According to r²SCAN+U, CuMo2O7 (P2/c) has a shear modulus of 18 GPa and a Young's modulus of 46 GPa.

According to r2SCAN, Zr5Sb3 (Pnma) has a shear modulus of 46.3 GPa, a Young's modulus of 122 GPa, a Poisson ratio of 0.32, a density of 7.48 g/cm³, a hydrostatic bulk modulus of 114 GPa and a universal anisotropy index of 0.25.

At the r2SCAN level, Ca2Y6BiSe7 (Fm-3m) shows a shear modulus of 44 GPa and a Young's modulus of 110 GPa.

At the r2SCAN level, ZrNiCuSi2 (I-4m2) shows a shear modulus of 93.1 GPa, a Young's modulus of 237 GPa, a Poisson ratio of 0.27, a density of 6.46 g/cm³, a hydrostatic bulk modulus of 171 GPa and a universal anisotropy index of 0.13.

According to r2SCAN, BaCaAl4 (P-3m1) has a shear modulus of 33.7 GPa, a Young's modulus of 82.5 GPa, a Poisson ratio of 0.22, a density of 3.35 g/cm³, a hydrostatic bulk modulus of 49.3 GPa and a universal anisotropy index of 0.17.

At the r²SCAN+rVV10 level, strontium hydrogen selenite (P-1) shows a shear modulus of 17.4 GPa, a Young's modulus of 44.4 GPa, a Poisson ratio of 0.28, a density of 3.87 g/cm³, a hydrostatic bulk modulus of 28.8 GPa and a universal anisotropy index of 2.4.

At the r2SCAN level, Nb2RhAu2 (Immm) shows a shear modulus of 52.2 GPa, a Young's modulus of 144 GPa, a Poisson ratio of 0.38, a density of 13.7 g/cm³, a hydrostatic bulk modulus of 201 GPa and a universal anisotropy index of 8.9.

According to r2SCAN, BaMg2Ag4 (I4/mmm) has a shear modulus of 20.9 GPa, a Young's modulus of 55.4 GPa, a Poisson ratio of 0.32, a density of 6.53 g/cm³, a hydrostatic bulk modulus of 52.2 GPa and a universal anisotropy index of 0.42.

According to r2SCAN, MnCo (Imma) has a shear modulus of 84 GPa and a Young's modulus of 210 GPa.

According to r2SCAN, Ca6MnN5 (P63/mcm) has a shear modulus of 42 GPa and a Young's modulus of 108 GPa.

According to r2SCAN, BaVF7 (P2_1/m) has a shear modulus of 22.2 GPa, a Young's modulus of 56.9 GPa, a Poisson ratio of 0.28, a density of 4.36 g/cm³, a hydrostatic bulk modulus of 42.2 GPa and a universal anisotropy index of 0.77.

At the r2SCAN level, HfZr4O (C2/c) shows a shear modulus of 60.5 GPa, a Young's modulus of 156 GPa, a Poisson ratio of 0.29, a density of 7.85 g/cm³, a hydrostatic bulk modulus of 124 GPa and a universal anisotropy index of 0.21.